Simulation summary

compound & symmetry & system & method & remark & result \\
\hline
TlBa2TaO6 (thallium barium tantalum oxide) & I4/m & - & r2SCAN & - & electron effective mass in the ab plane 0.36 m_e; electron mass parallel to the c-axis 0.37 m_e \\
Be2Si2As3P & C2 & electrons & HSE06 with spin–orbit coupling & - & thermopower at 600 K for a doping level of 1e+18 cm⁻³ -555 uV/K; thermopower at 600 K for a doping level of 1e+19 cm⁻³ -360 uV/K; thermopower at 600 K for a doping level of 1e+20 cm⁻³ -185 uV/K; thermopower at 600 K for a doping level of 1e+21 cm⁻³ -70 uV/K \\
Ag2AlTeSe4 & P1 & - & r2SCAN+rVV10 & - & width of the hyperbolic frequency range 0.11 eV; average interband ε₂ between 800 and 2500 nm 6.5 \\
B2 RuAl & Pm-3m & at 600 K & r2SCAN & metallic, and in good metals electrons carry most of the heat; by r2SCAN, their part is 110 W/(m K) at 300 K; the lattice part leaves out scattering by electrons, so may be too high & κL 20 W/mK; lattice thermal conductivity κl in the absence of isotopic disorder 21 W/mK; lattice thermal conductivity at a grain size of 100 nm 11 W/mK; lattice thermal diffusivity 6.6 mm²/s; constant-volume heat capacity 3.03 MJ/(m³ K); anharmonic phonon line width in % of frequency (heat-capacity-weighted average) 2.5 \\
ScZrAs2 (scandium zirconium arsenide) & R-3m & - & r2SCAN & - & Sc-3d N(EF) per eV per Sc atom 0.44; Zr-4d N(EF) per eV per Zr atom 0.97; As-4s N(EF) per eV per As atom 0.006; As-4p N(EF) per eV per As atom 0.12 \\
Ti8In & I4/mmm & - & r2SCAN+rVV10 & - & formation energy per atom -0.07 eV atom⁻¹ \\
intermetallic YCuAl3 & Pnma & - & r2SCAN & - & Vzz(Y) 3.83 ×10²¹ V/m²; quadrupole asymmetry parameter for yttrium 0.88; Vzz(Cu) 1.84 ×10²¹ V/m²; quadrupole asymmetry parameter for copper 0.33; abs(CQ) for Cu 9.77 MHz; highest Cu NQR frequency 4.98 MHz \\
Ba2CuTaO6 (barium copper tantalum oxide) & Fm-3m & 600 K & r2SCAN & - & 50% thermal conductivity accumulation frequency 73 cm⁻¹; 90% thermal conductivity accumulation frequency 320 cm⁻¹ \\
Y3GaS6 & Cmc21 & at 600 K & r2SCAN & - & third-order force as a percentage of the second-order force for classical thermal displacements 26; four-phonon share of heat-carrying phonon scattering in per cent 8; coherences' conductivity κC as a percentage of total lattice thermal conductivity 18 \\
BeZn2O3 (beryllium zinc oxide) & Cmc2_1 & - & r2SCAN & - & mean Zn–neighbor distance (4 nearest neighbors) 1.974 Å \\
As1 Au1 S1 & Pca2_1 & 600 K & r2SCAN+rVV10 & - & intragranular κ_lat along the a axis (grain size 100 nm) 0.54 W/mK; lattice thermal conductivity along the b axis within a single 100 nm grain 5.6 W/mK; κL along c in a single 100 nm grain 4.6 W/mK \\
(100) intermetallic Ba4AgZn3 surface & Pmm2 & outermost layer Ba2Zn2, subsurface Ba2AgZn and, on the other side, outermost layer Ba2AgZn, subsurface Ba2Zn2 & r2SCAN & - & mean surface energy γ 0.53 J m-2; mean tensile surface stress averaged over in-plane directions 0.1 N/m \\
K2NiPbO4 (potassium nickel lead oxide) & P2/m & spin-restricted & WC & doubtful: it includes the strain energy of another functional's geometry & ΔE relative to the ferromagnetic (FM) start 634.3 meV per Ni atom \\
Bi7 Cl8 O8 Pb1 & P4mm & - & HSE06+D3 & - & mean atomic volume 18.2 Å³ per atom \\
C8H10N4NiO6S2 & P-1 & - & r2SCAN+rVV10 & - & stiffness matrix element C11 69.2 GPa; stiffness matrix element C12 33.5 GPa; stiffness matrix element C13 21.0 GPa; stiffness matrix element C22 42.9 GPa; stiffness matrix element C23 31.2 GPa; stiffness matrix element C33 67.4 GPa \\
BaAgScSe3 (barium silver scandium selenide) & P2_1/m & point defect Ag_Ba & r2SCAN+rVV10 with HSE06 band edges & - & (0/−1) level relative to the valence band maximum 0.03 eV; (0/−1) level's depth below the conduction band minimum 1.39 eV \\